rubidium permanganate [Pnma] by DFT (PBEsol) -> unit cell volume (Z = 4) 410.7 Å³
NbWMoSe6 [P3m1] by rVV10 -> unit cell volume 195.6 Å³, number of atoms in the cell 9
CaPdAgZn [R3m] by r²SCAN+SOC -> unit cell volume (hexagonal axes) 248.1 Å³, number of atoms in the cell 12
Ga₃AlAs₃Bi [Amm2] by r2SCAN meta-GGA -> cell volume V 398.7 Å³, number of atoms in the cell 16
GeSiSe₄ [Pc] by r²SCAN+rVV10 -> unit cell volume (12 atoms) 312.5 Å³
V3NbFe2 [P4/mmm] by SevenNet-l3i5 (machine-learned potential) -> conventional cell volume 78.79 Å³, number of atoms in the cell 6, volume per atom 13.13 Å³
K₄PdAs₂S₈ [P-1] by r²SCAN+rVV10 -> volume of the unit cell (Z = 1) 393.6 Å³
Ba₂CaCr₂O₆ [I4/mmm] by r²SCAN+U -> volume of the conventional unit cell (Z = 2) 310.6 Å³
Zr₃SiC₂ [P6₃/mmc] by r2SCAN meta-GGA -> volume of the conventional unit cell (Z = 2) 182.6 Å³
gamma-indium monoselenide [R3m] by r²SCANh -> unit-cell volume (hexagonal axes) 367.1 Å³, number of atoms in the cell 12, volume per atom 30.59 Å³
SbAsTe₂Se [Cm] by rVV10 -> volume of the conventional unit cell (Z = 4) 618.8 Å³
hexagonal MnPtGa by HSE06+D3 -> unit cell volume (Z = 2) 88.14 Å³
Cs₂SnCl₄I₂ [I4/mmm] by PET-MAD-S 1.6+D3(BJ) (machine-learned potential) -> unit cell volume 628.4 Å³, number of atoms in the cell 18
LiTiTa₂N₄ [P-3m1] by r2SCAN meta-GGA -> unit cell volume 81.44 Å³, number of formula units Z 1
Cd₂TeSO₈ [P-4m2] by DFT (PBEsol) -> unit-cell volume 325.9 Å³, number of atoms in the cell 12
NbRu2 [I4/mmm] by PET-MAD-S 1.6 (machine-learned potential) -> unit cell volume (6 atoms) 90.58 Å³
TiNb₃S₆Se₂ [R-3m] by PET-OMAD-S (machine-learned potential) -> unit cell volume (hexagonal axes, 36 atoms) 687.3 Å³
BiCo₂GaO₅ [P-1] by r²SCAN+U+rVV10 -> unit cell volume 427.7 Å³, number of formula units Z 4
Y3Sb2Te [P-3m1] by OFR2 -> volume of the conventional unit cell (6 atoms) 172.8 Å³
Mg₄Pd₂Ag₃ [P-3m1] by r2SCAN meta-GGA -> unit cell volume (9 atoms) 152.4 Å³
DyGa₃ [R-3m] by r2SCAN meta-GGA -> conventional cell volume (hexagonal axes) 906.7 Å³, number of formula units Z 12
VW [Pm-3m] by DFT (PBEsol) -> unit cell volume 28.36 Å³, number of formula units Z 1
Ru2Co3Si10 [R-3m] by DFT (PBEsol) -> cell volume (hexagonal axes, Z = 3) 602.4 Å³
LaLu5N6 [C2/m] by DFT (PBEsol) -> unit-cell volume (Z = 2) 332.8 Å³, volume per atom 13.87 Å³